DFT results

Calculations on HfTiCu (space group P4/mmm, #123) with HSE12+SOC yield a cell volume of 102.7 Å³, a number of atoms in the cell of 6 and a volume per atom of 17.12 Å³.